Crystal  Symmetry  Method  Magnetic moment [μB/formula unit]
La2MnO4  Cmce, no. 64  DFT-r2SCAN  0.00